Computed values

When FeBa2IO6 in Cm, No. 8 is calculated with r2SCAN meta-GGA, the cell volume V (20 atoms) is 292.6 Å³. When ZnCd3MgS3Se2 in Cm, No. 8 is calculated with r2SCAN meta-GGA, the cell volume V is 497.6 Å³ and the number of formula units Z is 2. When alpha-Li3BN2 is calculated with PET-OMat-S (machine-learned potential), the cell volume V (12 atoms) is 113.2 Å³ and the volume per atom is 9.435 Å³. We ran HSE06 hybrid DFT on α-FeP4 and found that its cell volume V (Z = 6) is 427.8 Å³. When ZrSe3 in P21/m is calculated with r2SCAN-L, the cell volume V is 199.9 Å³, the number of atoms in the cell is 8 and the volume per atom is 24.99 Å³. When CuPd in R-3m, No. 166 is calculated with PET-OMat-S (machine-learned potential), the cell volume V (hexagonal axes) is 81.71 Å³ and the number of formula units Z is 3. We ran rev-vdW-DF2 on Bi2La3Ca3Te4 in P-3m1, No. 164 and found that its cell volume V is 402.8 Å³, its number of atoms in the cell is 12 and its volume per atom is 33.57 Å³. When La2Co7O2S8 in P-4m2 is calculated with r2SCAN meta-GGA, the cell volume V is 348.8 Å³ and the number of formula units Z is 1.